Calculated properties

Compound & Space group & Method & Result \\
\hline
NaSi2P5 & C2/m & r2SCAN+rVV10 & conventional cell volume (32 atoms) 690.6 Å³ \\
cubic MnCs$_2$Br$_6$ & Fm$\bar{3}$m & PBEsol & conventional cell volume (36 atoms) 1170 Å³ \\